DFT results

compound, symmetry, theory, result
Cu4TiTe4, P-43m, r²SCAN, unit cell volume (9 atoms) 214.3 Å³
BaMgAuSi2, I-4m2, r2SCAN+rVV10, unit cell volume 217.1 Å³; number of atoms in the cell 10
PdCu2Sn4, R-3m, r²SCAN, volume of the conventional unit cell (hexagonal axes) 429.0 Å³; number of atoms in the cell 21; volume per atom 20.43 Å³
LiInS2, Pna21, revPBE, volume of the conventional unit cell (16 atoms) 388.5 Å³